DFT results

Q: What does r2SCAN+U give for monoclinic Mn$_5$Na$_3$O$_{10}$ (space group #12)?
A: The total spin moment per formula unit is 0.00 μB.

Q: What does DFT (r2SCAN) give for trigonal Ba$_3$O$_9$Tc$_2$Ti (space group #164)?
A: The total spin moment per formula unit is 0.00 μB.

Task: estimate the DFT (r2SCAN) result for tetragonal Fe$_2$NiZr$_3$ (space group #139) (remark: another spin order may be lower).
Answer: total spin moment per formula unit 1.70 μB

Q: What does DFT (PBEsol) give for FeNi8Ag2 (space group C2/m) (remark: another spin order may be lower)?
A: The total spin moment per formula unit is 7.10 μB.

Task: estimate the DFT-LDA result for cubic CdFe$_3$ (space group #223) (remark: another spin order may be lower).
Answer: total spin moment per formula unit 6.90 μB

Q: What does HSE06+D3 give for PbI2 (space group P-3m1)?
A: The total spin moment per formula unit is 0.00 μB.

Task: estimate the DFT (r2SCAN) result for tetragonal Be$_3$HgTe$_4$ (space group #121).
Answer: total spin moment per formula unit 0.00 μB

Task: estimate the DFT (PBE) result for hexagonal Fe$_3$Mn$_3$Pb$_2$ (space group #187) (remark: another spin order may be lower).
Answer: total spin moment per formula unit 11.42 μB

Task: estimate the DFT (r2SCAN) result for monoclinic Mg$_8$Tm (space group #12) (remark: 4f moments left out).
Answer: total spin moment per formula unit 0.00 μB

Q: What does hybrid DFT (HSE06) give for monoclinic Ba$_3$O$_6$Se (space group #12)?
A: The total spin moment per formula unit is 0.00 μB.

Q: What does DFT (PBEsol) give for Ba3ScRu2O9 (space group P-3m1)?
A: The total spin moment per formula unit is 0.00 μB.

Q: What does DFT (r2SCAN) give for monoclinic CaHNbO$_4$ (space group #4)?
A: The total spin moment per formula unit is 0.00 μB.